* Co₅Ti (Amm2): PBEsol cell volume 130.9 Å³, number of formula units Z 2, volume per atom 10.91 Å³
* YNiSb (F-43m): PBE+D3 unit-cell volume (12 atoms) 248.0 Å³
* sodium thioantimonate (C2): LDA unit cell volume 2692 Å³, number of atoms in the cell 112
* Hf₃Sn₃N₈ (R3̄m): PBEsol unit cell volume (hexagonal axes, 42 atoms) 551.5 Å³, volume per atom 13.13 Å³
* TiCrSn₂O₈ (Immm): r²SCAN unit-cell volume 264.5 Å³, number of formula units Z 2
* Sc₂Se₂O₆ClF (Pm): SevenNet-l3i5+D3(BJ) (machine-learned potential) unit-cell volume (12 atoms) 198.1 Å³
* YPt₆Sb (P4/mmm): r²SCAN unit cell volume (Z = 1) 135.0 Å³
* antifluorite lithium sulfide: r2SCAN+rVV10 unit cell volume (12 atoms) 182.5 Å³